1. SrZnAsF (P4/nmm), F vacancy, in the growth that favours it most: r2SCAN with HSE06 band edges E_form at the VBM (q = +1) -0.02 eV, E_form at the VBM (q = 0) 1.43 eV
2. Bi4Ta2O11 (No. 2), oxygen-site vacancy, Wyckoff 2i, x = 0.48, y = 0.45, z = 0.69, growth conditions giving the defect its lowest formation energy: r2SCAN with HSE06 band edges (remark: further charges may be stable) E_form at the VBM (q = +2) -3.45 eV, E_form at the VBM (q = +1) -0.55 eV, E_form at the VBM (q = 0) 2.09 eV
3. Sb2TeSe2 (No. 160), tin-for-antimony substitution, 3a site (0, 0, 0.21), most favorable growth conditions for the defect: r2SCAN+rVV10 with HSE06 band edges E_form at the VBM (q = 0) 0.29 eV, E_form at the VBM (q = -1) 0.29 eV
4. MgZnSe2 (P3m1), Mg vacancy, in the growth that favours it most: r2SCAN+rVV10 with HSE06 band edges E_form at the VBM (q = +3) 1.24 eV, E_form at the VBM (q = +2) 1.27 eV, E_form at the VBM (q = -1) 2.93 eV, E_form at the VBM (q = -2) 4.49 eV